DFT results

compound; symmetry; method; result
Na2ZnN12; I-42m, tetragonal; r2SCAN meta-GGA; cell volume (Z = 2) 574.8 Å³
AgGePSe; R3m; OFR2; "cell volume (hexagonal axes, Z = 3) 271.4 Å³; volume per atom 22.62 Å³"